First-principles data

Formula & Symmetry & Theory & Result \\
\hline
Sr$_2$Au$_4$In$_3$Ga & P$\bar{4}$m2 & r2SCAN meta-GGA & average Bader volume of Sr 20.4 Å³; average Bader volume of Au 29.1 Å³; average Bader volume of In 22.0 Å³; average Bader volume of Ga 19.5 Å³ \\
Zr2PtP & P21/m & r2SCAN meta-GGA & average Bader volume of Zr 14.0 Å³; average Bader volume of Pt 24.9 Å³; average Bader volume of P 20.4 Å³ \\